First-principles data

When orthorhombic MgIn2O4 (Cmcm, #63) is calculated with GGA-PBEsol, the lowest optical phonon at the zone centre (negative if imaginary) is -80.50 cm⁻¹, the mean electronic relative permittivity is 4.779 and the long-wavelength refractive index (mean over directions) is 2.186.
When hole carriers in monoclinic Te2O5 (P21, #4) is calculated with HSE06+SOC, the highest power factor over relaxation time (300 K) is 11 ×10¹⁰ W/(m K² s), the highest power factor over relaxation time (600 K) is 18 ×10¹⁰ W/(m K² s) and the highest power factor over relaxation time (900 K) is 22 ×10¹⁰ W/(m K² s).
Measurements on PbCuVO4(OH) (Pnma) find a density of 6.19 g/cm³ (mottramite, calculated from X-ray cell). When mottramite (PbCuVO4(OH)) is calculated with r²SCAN, the shear modulus is 33.6 GPa, the Young's modulus is 88.6 GPa, the Poisson ratio is 0.32, the density is 6.22 g/cm³, the hydrostatic bulk modulus is 78.0 GPa and the universal anisotropy index is 0.51.
We ran r²SCAN on orthorhombic Sr2RhPtAl4 (Amm2, #38) and found that its permittivity at 633 nm (ε1) is -4.9 and its permittivity at 633 nm (ε2) is 8.5.